First-principles data

crystal; symmetry; theory; acoustic phonons' share of the holes' resistance, to the nearest 5% [%]; momentum relaxation time of holes [fs]; hole mobility from full matrix elements, along the best axis [cm²/(V s)]; size of the Seebeck coefficient with 10¹⁸ holes per cm³, by that model [μV/K]; holes' density-of-states mass on HSE06's bands [mₑ]; weighted hole mobility [cm²/(V s)]
Al₅As₃Se₃; Pmm2; PBEsol, with HSE06's band energies; 5; 5; 22; 530; 2.31; 31